Computed values

Calculations on Se0.4Te0.31Si0.29 glass with r2SCAN with HSE06's shift (remark: a learned potential made the glass) yield an index of refraction at 1550 nm of 2.395.

With r2SCAN with HSE06's shift, we obtain for Se0.71As0.16Sn0.13 glass (remark: a learned potential made the glass) an index of refraction at 1550 nm of 2.829.

Calculations on amorphous Sb27Ge17Se56 with r2SCAN with HSE06's shift (remark: a learned potential made the glass) yield an index of refraction at 1550 nm of 3.366.

Calculations on Se0.79Si0.15As0.06 glass with r2SCAN with HSE06's shift (remark: a learned potential made the glass) yield an index of refraction at 1550 nm of 2.408.

Calculations on Te0.67Sb0.33 glass with r2SCAN with HSE06's shift (remark: a learned potential made the glass) yield an index of refraction at 1550 nm of 4.986.

Calculations on Ge0.48Se0.31S0.12Sb0.09 glass with r2SCAN with HSE06's shift (remark: a learned potential made the glass) yield an index of refraction at 1550 nm of 3.957.

With r2SCAN with HSE06's shift, we obtain for Se0.57Ge0.23Te0.2 glass (remark: a learned potential made the glass) an index of refraction at 1550 nm of 2.714.

Calculations on amorphous As32Ge31Te37 with r2SCAN with HSE06's shift (remark: a learned potential made the glass) yield an index of refraction at 1550 nm of 4.399.

Calculations on Sb0.43Se0.26Ge0.24Te0.07 glass with r2SCAN with HSE06's shift (remark: a learned potential made the glass) yield an index of refraction at 1550 nm of 4.636.

With r2SCAN with HSE06's shift, we obtain for amorphous Sb41Ge25Te34 (remark: a learned potential made the glass) an index of refraction at 1550 nm of 5.610.

Calculations on Te0.51Ge0.29As0.14Sb0.06 glass with r2SCAN with HSE06's shift (remark: a learned potential made the glass) yield an index of refraction at 1550 nm of 4.483.

With r2SCAN with HSE06's shift, we obtain for Se0.66As0.15Ge0.14Te0.05 glass (remark: a learned potential made the glass) an index of refraction at 1550 nm of 2.636.